hybrid DFT (HSE06) run on HgGa2Si4Se2 (#194), carriers: electrons finished: smallest principal electron effective mass (HSE06) = 0.30 m0, effective mass m* of electrons along the axis of largest mass from the HSE06 hybrid functional = 0.93 m0, assured DOS mass md* for electrons from HSE06 = 1.30 m0, electron complexity factor (HSE06) = 7, assured Nv*K* for electrons (HSE06) = 6.7, smallest HSE06-calculated vertical energy difference between the electron band and the next band near the CB edge = 0.00 eV